Simulation summary

According to DFT-r2SCAN, cubic hafnium dinitride (Pa-3, cubic) has a net moment of 0.00 μB/formula unit.

At the DFT-PBEsol level, rhombohedral ScNbN₂ (R-3m, rhombohedral) shows a magnetic moment of 0.00 μB/formula unit.

According to DFT-r2SCAN, monoclinic YScO₂F₂ (P2₁, monoclinic) has a net magnetic moment of 0.00 μB/formula unit.

At the DFT-PBEsol level, Cs2NaCoF6 (R-3m) (remark: other calculations of this phase find no net moment) shows a total magnetic moment per formula unit of 4.0 μB.

At the DFT-r2SCAN level, tetragonal Tl₂Pb₂CrO₆ (I4/mmm, tetragonal) (remark: another spin order may be lower) shows a net moment per formula unit of 1.69 μB.

According to DFT-PBEsol, K2CoNiO4 (P-3m1) (remark: another spin order may be lower) has a net moment per formula unit of 1.02 μB.

At the DFT-HSE06 level, orthorhombic KVHFI₂ (Pmmm, orthorhombic) (remark: another spin order may be lower) shows a total magnetic moment of 2.00 μB/formula unit.

According to DFT (LDA), tetragonal ScVZn₂ (P4/mmm, tetragonal) (remark: another spin order may be lower) has a total magnetic moment per formula unit of 0.99 μB.

At the DFT-r2SCAN level, La8Co3Au2 (C2/m) shows a magnetic moment of 0.00 μB/formula unit.

At the DFT-r2SCAN level, rhombohedral ZnThF₆ (R-3m, rhombohedral) shows a total magnetic moment of 0.00 μB/formula unit.

At the r2SCAN+rVV10 level, BAsF6 (P1) shows a magnetic moment per formula unit of 0.00 μB.

At the DFT-r2SCAN level, Li4ZrTiN4 (P-3m1) shows a net magnetic moment of 0.00 μB/formula unit.

At the DFT-r2SCAN level, tetragonal Cs₃Rh₆Bi₂As₄ (I4mm, tetragonal) shows a total magnetization per formula unit of 0.00 μ_B.

At the DFT-r2SCAN level, tetragonal Zn₂AuGaSe₄ (I-42m, tetragonal) shows a magnetic moment of 0.00 μB/formula unit.

According to DFT-r2SCAN, tetragonal Ti₂IrO₆ (P4₂/mnm, tetragonal) has a net magnetic moment of 1.00 μB per formula unit.

At the DFT-r2SCAN level, orthorhombic TlAuO₂ (Cmcm, orthorhombic) shows a magnetic moment of 0.00 μB per formula unit.

At the DFT-r2SCAN level, tetragonal Tl₄PbBi₃ (I4/mcm, tetragonal) shows a total magnetic moment per formula unit of 0.00 μB.

At the r2SCAN+U+rVV10 level, α-CoI2 (P-3m1) shows a magnetic moment of 0.00 μB/formula unit.

At the r2SCAN+rVV10 level, trigonal Pb₂SeCl₂ (P-3m1, trigonal) shows a total spin moment of 0.00 μB per formula unit.

At the r2SCAN+rVV10 level, Ag2SiS3 (Cc) shows a net moment of 0.00 μB/formula unit.

At the PBE+U level, hexagonal Eu₂Fe₁₂As₄P₃ (P-6, hexagonal) (remark: another spin order may be lower) shows a total spin moment of 2.67 μB/formula unit.

According to DFT-r2SCAN, tetragonal SrRhAl (P4/nmm, tetragonal) (remark: the magnetic order is undecided) has a net moment of 0.1 μB/formula unit.

At the DFT-r2SCAN level, hexagonal Cs₂K₄S₃ (P6₃22, hexagonal) shows a total spin moment of 0.00 μB/formula unit.

At the DFT-r2SCAN level, cubic CaAcTl₂ (Fm-3m, cubic) shows a net magnetic moment of 0.00 μB/formula unit.

At the r2SCAN+U level, monoclinic NaMn₂O₄ (C2/m, monoclinic) shows a magnetic moment per formula unit of 0.00 μB.

At the MS2 level, L12 Fe₃Ni shows a magnetic moment of 6.24 μB/formula unit.

At the DFT-r2SCAN level, tetragonal LaCuO₃ (P4/mbm, tetragonal) shows a total magnetic moment of 0.00 μB per formula unit.

At the r2SCAN+U level, BiCrO3 (Ima2) shows a magnetic moment of 0.00 μB/formula unit.

At the DFT-r2SCAN level, hexagonal Mg₂Ga₂O₃ (P6₃/mmc, hexagonal) shows a net moment of 0.00 μB/formula unit.

At the rev-vdW-DF2 level, monoclinic AgP₂VSe₆ (C2, monoclinic) shows a net magnetisation of 2.0 μB per formula unit.

At the r2SCAN+rVV10 level, orthorhombic Ni₈Zn (Immm, orthorhombic) shows a magnetic moment of 5.05 μB/formula unit.

At the DFT-PBE level, Fe4Co3Ge (R-3m) shows a total spin moment per formula unit of 14.59 μB.